HfGe₂O₆ [C2/c, #15] by r2SCAN -> total magnetic moment per formula unit 0.00 μB